LaSc$_2$Au$_4$Al (#166) by DFT-r2SCAN → colour CIELAB (L*) 79, colour CIELAB (a*) 4, colour CIELAB (b*) 12, colour CIELAB (C*) 13
Ti3Au2Ga3 (Immm) by DFT-r2SCAN → colour CIELAB (L*) 78, colour CIELAB (a*) 1, colour CIELAB (b*) 0.00, colour CIELAB (C*) 1
HfNbSi$_2$ (#26) by DFT-r2SCAN → colour CIELAB (L*) 76, colour CIELAB (a*) 1, colour CIELAB (b*) 3, colour CIELAB (C*) 3
OsGe$_2$ (#12) by DFT-r2SCAN → colour CIELAB (L*) 74, colour CIELAB (a*) -1, colour CIELAB (b*) -2, colour CIELAB (C*) 2
Ba$_2$Pd$_5$Zn$_{12}$ (#166) by DFT-r2SCAN → colour CIELAB (L*) 84, colour CIELAB (a*) 1, colour CIELAB (b*) 7, colour CIELAB (C*) 7
Zr3ZnGa3 (C2/m) by DFT-r2SCAN → colour CIELAB (L*) 73, colour CIELAB (a*) 3, colour CIELAB (b*) 3, colour CIELAB (C*) 4
ordered Ba$_{0.5}$Ca$_{0.5}$PdIn (#164) by DFT-r2SCAN → colour CIELAB (L*) 81, colour CIELAB (a*) 1, colour CIELAB (b*) 12, colour CIELAB (C*) 12
Sc$_4$Cu$_2$AuAl (#166) by DFT-r2SCAN → colour CIELAB (L*) 73, colour CIELAB (a*) 1, colour CIELAB (b*) 3, colour CIELAB (C*) 3
YRhBN (P4/nmm) by DFT-r2SCAN → colour CIELAB (L*) 71, colour CIELAB (a*) -3, colour CIELAB (b*) 11, colour CIELAB (C*) 11
Pd$_5$PtZn$_4$ (#123) by DFT-r2SCAN → colour CIELAB (L*) 81, colour CIELAB (a*) 1, colour CIELAB (b*) 7, colour CIELAB (C*) 7
WRu$_3$ (#221) by DFT-r2SCAN → colour CIELAB (L*) 85, colour CIELAB (a*) -2, colour CIELAB (b*) 0.00, colour CIELAB (C*) 2
Ca$_4$PdGe$_3$ (#25) by DFT-r2SCAN → colour CIELAB (L*) 74, colour CIELAB (a*) -5, colour CIELAB (b*) 2, colour CIELAB (C*) 5